PET-OMat-S (machine-learned potential) gives L11 NiCu a conventional cell volume (hexagonal axes, Z = 3) of 66.99 Å³ and a volume per atom of 11.17 Å³.